{"formula": "Ba2Sr5Bi3O2", "sg": "I4/mmm", "xc": "r²SCAN+rVV10", "V_zz at the Ba nucleus [×10²¹ V/m²]": 5.97, "quadrupole asymmetry parameter for barium": 0.00, "unsigned quadrupole coupling constant (QCC) of Ba [MHz]": 34.0, "highest-frequency Ba NQR line [MHz]": 17.0, "V_zz at the O nucleus [×10²¹ V/m²]": 0.64, "quadrupole asymmetry parameter for oxygen": 0.00}
{"formula": "AuAlSnTe4", "sg": "I-4", "xc": "r²SCAN", "E_f [eV atom⁻¹]": -0.29}
{"formula": "Ta3Co3N", "sg": "Fd-3m", "xc": "r²SCAN", "bulk modulus B_0 [GPa]": 244}
{"formula": "Ca3PuO6", "sg": "R-3", "xc": "r²SCAN+U", "average Bader charge of Ca [e]": 1.59, "average Bader charge of Pu [e]": 2.64, "average Bader charge of O [e]": -1.24}